orthorhombic OsO$_{2}$Cl [Cmcm] by DFT-r2SCAN -> unit cell volume (Z = 4) 276.5 Å³
Cs2CaSnO4 [P2/m] by DFT-PBEsol -> cell volume (Z = 1) 137.8 Å³
Sn2Pt2S3Se5 [Pm] by rVV10 -> volume of the conventional unit cell 282.7 Å³, number of formula units Z 1, volume per atom 23.56 Å³
Ga4P3Sb [R3m] by PET-OMAD-S (machine-learned potential) -> unit cell volume (hexagonal axes) 527.5 Å³, number of atoms in the cell 24
trigonal InB$_{5}$PSb$_{5}$ [P3m1] by DFT-r2SCAN -> unit cell volume 238.0 Å³, number of formula units Z 1, volume per atom 19.84 Å³
tetragonal BaCu$_{2}$PBr [I4mm] by PET-OMat-S+D3(BJ) (machine-learned potential) -> unit cell volume (Z = 2) 225.6 Å³
tetragonal Mg$_{4}$RhNi [P4/mmm] by DFT-PBEsol -> volume of the conventional unit cell (6 atoms) 99.67 Å³, volume per atom 16.61 Å³
monoclinic antimony telluroiodide [P2$_{1}$/c] by rev-vdW-DF2 -> conventional cell volume 470.8 Å³, number of atoms in the cell 12, volume per atom 39.24 Å³
trigonal BaYPd$_{2}$Ga$_{2}$ [P$\bar{3}$m1] by rev-vdW-DF2 -> unit cell volume 141.4 Å³, number of atoms in the cell 6, volume per atom 23.57 Å³
tetragonal Pb$_{2}$CdSnTe$_{4}$ [P4mm] by DFT-r2SCAN -> unit cell volume 261.1 Å³, number of formula units Z 1
Ag2ZnSnTeS3 [Cm, No. 8] by r²SCAN+rVV10 -> unit cell volume 390.6 Å³, number of atoms in the cell 16
LiPu4O12 [C2/m] by DFT-r2SCAN -> volume of the unit cell (34 atoms) 520.5 Å³
orthorhombic bismuth chloride [Cmcm] by DFT-r2SCAN -> unit cell volume 422.2 Å³, number of formula units Z 4
tetragonal Ti$_{2}$RhH$_{2}$ [I4/mmm] by r²SCAN+D3 -> volume of the conventional unit cell (10 atoms) 99.60 Å³
orthorhombic LaPdPb$_{2}$ [Cmcm] by r²SCAN+SOC -> volume of the conventional unit cell (16 atoms) 436.9 Å³
trigonal CaAs$_{2}$O$_{6}$ [P$\bar{3}$1m] by DFT-r2SCAN -> unit cell volume (9 atoms) 103.7 Å³, volume per atom 11.52 Å³
phenakite-type lithium molybdate by DFT-PBE -> volume of the unit cell (hexagonal axes, Z = 18) 1767 Å³
AuGaZrO4 [C2/c] by DFT-r2SCAN -> conventional cell volume 1082 Å³, number of formula units Z 12
trigonal diiron silicide [P$\bar{3}$m1] by DFT-HSE06 (remark: doubtful) -> cell volume 70.68 Å³, number of formula units Z 2
Cu2CdGeSe4 [Fmm2] by SevenNet-l3i5 (machine-learned potential) -> unit cell volume 764.8 Å³, number of atoms in the cell 32, volume per atom 23.90 Å³
Ba2As [Fm-3m] by DFT-PBEsol -> unit cell volume (12 atoms) 460.3 Å³
orthorhombic CeNi$_{2}$Sn [Pmma] by DFT-r2SCAN -> cell volume V 150.9 Å³, number of formula units Z 2, volume per atom 18.86 Å³
stannite copper manganese tin selenide [I$\bar{4}$2m] by DFT-r2SCAN -> volume of the conventional unit cell 379.0 Å³, number of atoms in the cell 16
orthorhombic K$_{2}$PtTe$_{2}$ [Immm] by r²SCAN+rVV10 -> volume of the unit cell (10 atoms) 317.7 Å³, volume per atom 31.77 Å³
GdRuGe [Pnma] by PBE+U -> volume of the unit cell 232.1 Å³, number of atoms in the cell 12
monoclinic Cu$_{2}$ZrSeS$_{2}$ [C2/m] by DFT-r2SCAN -> cell volume 483.8 Å³, number of atoms in the cell 24
trigonal BTe [P$\bar{3}$m1] by r²SCAN+D3(BJ) -> unit cell volume (Z = 2) 84.20 Å³
rhombohedral nickel trifluoride [R$\bar{3}$] by r²SCAN+U -> unit cell volume (hexagonal axes) 257.3 Å³, number of atoms in the cell 24
trigonal ditantalum nitride [P$\bar{3}$m1] by SevenNet-l3i5 (machine-learned potential) -> volume of the conventional unit cell (3 atoms) 40.78 Å³
rhombohedral GaAlO$_{3}$ [R$\bar{3}$c] by DFT-PBEsol -> unit-cell volume (hexagonal axes, Z = 6) 275.7 Å³, volume per atom 9.190 Å³
orthorhombic CaAuZn$_{3}$ [Cmcm] by DFT-r2SCAN -> volume of the unit cell 383.8 Å³, number of formula units Z 4, volume per atom 19.19 Å³
rock-salt europium telluride by PBEsol, at 300 K with vibrations, on the crystal relaxed again in that -> volume of the unit cell 264.6 Å³, number of atoms in the cell 8, volume per atom 33.08 Å³